DFT results

Q: What does DFT (r2SCAN) give for CuAgZnSiS2Te2 (C2)?
A: The cell volume V (16 atoms) is 376.4 Å³.